First-principles data

Calculations on triclinic KMgO8S2 [P-1] with r2SCAN yield a cell volume per atom of 13.6 Å3/atom.
With r2SCAN, we obtain for CaBi2PuO8 [Cmmm] a cell volume per atom of 15.1 Å3/atom.
With r2SCAN, we obtain for monoclinic Ca4PtZn [C2/c] a cell volume per atom of 29.9 Å3/atom.
With r2SCAN, we obtain for tetragonal Au2Mg7Pt2 [I4/mmm] a cell volume per atom of 17.6 Å3/atom.